KH₃PO₃F (space group P2₁/c) by DFT (r2SCAN) → C11 33.7 GPa, C12 8.8 GPa, C13 12.8 GPa, C22 19.3 GPa, C23 13.7 GPa, C33 21.7 GPa
Hf₃SSe₅ (space group R3) by rVV10 → electron effective mass 0.49 mₑ
NaBa₄CuO₄(CO₃)₂ (space group I-42m) by hybrid DFT (HSE06) → calculated band gap E_g 2.85 eV
Y3Al5O12, N migration by the interstitial mechanism, garnet, charge +3 by CCSD(T) embedded in RPA+ (remark: In earlier runs, with structures that HSE06 relaxed itself, its barrier was 1.31 eV, so r2SCAN's may not suit this or the later methods; this method missed its lab check) → barrier to long-range migration in 3D 0.99 eV
Cs2K2ZnBi2 (space group R-3m) by r²SCAN+rVV10 → conduction-band density-of-states effective mass 0.24 mₑ, conduction band effective density of states N_c at 300 K 3e+18 per cm³, E_CB2 − E_CB1 1.23 eV, m_h 1.9 mₑ, m_dh* 4.2 mₑ, effective density of states in the valence band at 300 K 2.1e+20 per cm³
RbCaAs (space group P4/nmm), holes by r²SCAN with spin–orbit coupling → S at carrier concentration 1e+18 cm⁻³ and T = 600 K 819 μV K⁻¹, S at carrier concentration 1e+19 cm⁻³ and T = 600 K 620 μV K⁻¹, S at carrier concentration 1e+20 cm⁻³ and T = 600 K 422 μV K⁻¹, S at carrier concentration 1e+21 cm⁻³ and T = 600 K 227 μV K⁻¹
Tl₆SI₄ (space group P4/mnc) by r²SCAN+rVV10 → average second-order on-site IFC of Tl atoms 28 N/m, average second-order on-site IFC of S atoms 55 N/m, average second-order on-site IFC of I atoms 32 N/m
antifluorite Mg₂Ge (space group Fm-3m), Ni dopant on a Mg site, 1 out of 32 by DFT (r2SCAN) → cell parameter a 6.342 Å, mean dopant–neighbour distance over the 4 closest atoms 2.663 Å, lattice volume change on a per-atom basis -1.157 %